Computed values

At the DFT-r2SCAN level, hexagonal Y3Mg3Ag2Ga (space group P-62m) shows a Fermi-level DOS projected onto Y 4d orbitals (per eV per Y atom) of 1.07, a Fermi-level DOS projected onto Ag 4d orbitals (per eV per Ag atom) of 0.043, a Fermi-level DOS projected onto Ga 4s orbitals (per eV per Ga atom) of 0.011 and a Fermi-level DOS projected onto Ga 4p orbitals (per eV per Ga atom) of 0.78. According to r2SCAN with spin–orbit coupling, conduction-band electrons in monoclinic FePSe (space group P2_1/c) (remark: The undoped crystal's own electrons and holes change the coefficient by 10 μV/K or more up to 10¹⁹ per cm³ at 900 K, and the second set's often at heavier doping and lower temperature too. Those values hang on the gap, and on giving electrons and holes the same relaxation time. r2SCAN usually makes a gap too narrow) has a maximum S²σ/τ at room temperature of 32 ×10¹⁰ W/(m K² s), a maximum S²σ/τ at 600 K of 48 ×10¹⁰ W/(m K² s) and a maximum S²σ/τ at 900 K of 52 ×10¹⁰ W/(m K² s). According to r2SCAN+rVV10, trigonal Cs3Ag2PbBr9 (space group P-3m1) has an ε2^inter(3 eV) of 0.33 and an ε2^inter(5 eV) of 2.9. At the PBEsol+DMFT at 600 K with a fixed double counting level, cubic Ti2MnCu (space group Fm-3m) (double counting: fixed, bands: pbesol, kelvin: 600) shows a percentage of magnetic-ion-derived states at the poorer edge of the DMFT gap Eg, reported as 0 if Eg is zero or set by a wide band of 0.00 % and a DMFT average long-lived local moment per Mn atom of 0.17 μB. According to r2SCAN+U, LiFePuO6 (space group P42nm) has a theoretical band-gap energy of 0.9 eV. According to DFT-r2SCAN, tetragonal Ti5FeSb2 (space group I4/mcm) has a rigidity modulus of 60 GPa and a Young modulus of 155 GPa. According to DFT-r2SCAN, monoclinic Ba3Bi2(PO4)4(110) surface (space group C2/c) (O (out of 3 O) termination above 2 O (out of 3 O) and Ba) has a γ_surf of 0.7 J m-2. According to r2SCAN+rVV10, amorphous 75ZnO–25Ga2O3 (mol%) (remark: a learned potential made the glass; this method failed its lab check; its conductivities tend to be low) has a κAF at room temperature of 0.774 W m-1 K-1 and a thermal diffusivity at room temperature of 0.295 mm²/s. According to DFT-PBEsol, kusachiite (Bi2CuO4) (remark: not the ground state) has a min. optical phonon freq. at Γ (imag. as negative) of 43.92 cm⁻¹. At the r2SCAN with spin–orbit coupling level, BaSr2As2 (space group P-3m1) shows a r2SCAN band gap with spin-orbit coupling of 1.73 eV. At the DFT-r2SCAN level, tetragonal Sc2MgTiC (space group P4/mmm) shows a scandium 3d occupation number per atom of 1.9, a barycentre of the filled part of the Sc 3d band referenced to the Fermi energy of -1.43 eV, a titanium 3d occupation number per atom of 2.8, a barycentre of the filled part of the Ti 3d band referenced to the Fermi energy of -1.40 eV, a carbon 2p occupation number per atom of 3.6 and a barycentre of the filled part of the C 2p band referenced to the Fermi energy of -2.75 eV. At the DFT-HSE06 level, orthorhombic Cd4Sn3S7 (space group Imm2) (remark: doubtful: it includes the strain energy of another functional's geometry) shows an E_f of -0.5 eV/atom. According to r2SCAN+rVV10, CaO2 (001) with a PdCoO2 (01-12) overlayer (remark: this method failed a lab check: work of separation) has a separation work of 0.86 J m-2. According to DFT-PBEsol, rhombohedral CaSiH6 (space group R-3) has an average volume per atom of 9 Å³/atom. According to PET-OMat-S (machine-learned potential), cubic Co (space group Pm-3n) (remark: without LO-TO splitting) has a top zone-centre optical mode of 366 cm⁻¹. According to r2SCAN+rVV10, rhombohedral HfP2Se6 (space group R3) (at 600 K) has a phonon thermal conductivity along the a axis of 1.7 W m-1 K-1, a b-axis lattice thermal conductivity of 1.7 W m-1 K-1 and a lattice thermal conductivity along the c axis of 0.47 W m-1 K-1.